DFT results

| Crystal | Space group | System | Theory | Remark | Result |
|---|---|---|---|---|---|
| ZnH2Se2O8 | P21/c | (001) surface, ending in O over H, O (out of SeO), Se (out of SeO), O and O, from the bulk band edges | r2SCAN | - | surface electron affinity 4.79 eV |
| NbW2 | P-3m1 | (10-10) surface, 7.8 Å film | r2SCAN | - | density of states within about 0.2 eV of the Fermi level 0.840 states/eV per atom |
| Y2Ga3Al2 | Cmcm | - | r2SCAN | - | reflectance (450 nm) 61 %; reflectance (550 nm) 60 %; reflectance (633 nm) 61 %; reflectance (650 nm) 61 % |
| titanium monosilicide | No. 63 | - | r2SCAN | - | nearest neighbours (Si–Si) 2.37 Å; nearest neighbours (Ti–Si) 2.56 Å |
| BaAgNaSe2 | Cmme | - | HSE12+SOC | - | lowest optical phonon at the zone centre (negative if imaginary) -106.0 cm⁻¹ |
| scandium chromium germanide (ScCr2Ge2) | No. 139 | -1% biaxial strain in the (001) plane | r2SCAN | - | strain normal to the (001) plane 0.619 % |
| Ga2In2NSb3 | No. 156 | - | PET-OMAD-S (machine-learned potential) | without LO-TO splitting | highest zone-center phonon frequency 493 cm-1 |
| Ba-Ga-Al compound Ba2GaAl | No. 160 | +4.5% biaxial strain in the (0001) plane, other dimensions held | SCAN | - | density of states within about 0.2 eV of the Fermi level 0.585 states/eV per atom; mean Fermi velocity 2.546 10⁵ m/s |
| Y-Co-Ga compound Y6Co2Ga | No. 71 | neutral Y vacancy | r2SCAN | - | change of the net moment by a vacancy 0.39 μB |
| YZrGa6 | P4/mmm | - | r2SCAN | - | resistivity times mean free path along worst axis 14.8 ×10⁻¹⁶ Ω m² |
| lithium hafnium chloride | No. 148 | 2D sheet, 1 layer | vdW-DF2 | - | surface electron affinity 4.15 eV |
| PaHCl6 | No. 2 | - | r²SCAN+rVV10 | - | formation energy -1.75 eV/atom |
| C13H18N2O | No. 4 | - | r²SCAN+rVV10 | - | elastic constant (C46) -0.5 GPa |
| magnesium niobium boride (MgNbB4) | No. 191 | - | r2SCAN | - | states at the Fermi level 0.34 per eV per atom |
| hafnium indium carbide (Hf5In2C3) | No. 166 | - | r2SCAN | - | absorption of a small sphere in water (400 to 700 nm) 15 μm²/μm³; absorption of a small sphere in water (700 to 1350 nm) 6.2 μm²/μm³ |
| Mg2Zn5S7 | R3m | - | PBEsol | - | elastic Debye temperature 342.9 K |